Calculated properties

Crystal & Space group & Method & Result \\
\hline
Ag2Ga2GeO6 & C2/m & r2SCAN & unit-cell volume (22 atoms) 278.0 Å³ \\
NaInP2 & P-421m & r2SCAN+rVV10 & unit-cell volume 208.1 Å³; number of atoms in the cell 8; volume per atom 26.01 Å³ \\
Er2ZnGe4 & Amm2 & r2SCAN+rVV10 & unit-cell volume 272.9 Å³; number of formula units Z 2 \\
GeSi$_{3}$ & Pmma & r2SCAN+rVV10 & unit-cell volume 330.4 Å³; number of formula units Z 4; volume per atom 20.65 Å³ \\